Simulation summary

| Formula | Space group | Theory | Result |
|---|---|---|---|
| AgIn2PN4 | Pmn21 | DFT (r2SCAN) | cell volume V 211.7 Å³; number of formula units Z 2; volume per atom 13.23 Å³ |
| HfSi2GeSe8 | Cmm2, no. 35 | DFT (LDA) | cell volume V 531.6 Å³; number of formula units Z 2 |